Calculated properties

- Cd3Zn2S3Te2 (space group R3m): HSE06 cell volume V (hexagonal axes) 805.6 Å³, number of formula units Z 3, volume per atom 26.85 Å³
- Al3InP2As2 (space group Pm): PBE unit cell volume 187.7 Å³, number of atoms in the cell 8, volume per atom 23.47 Å³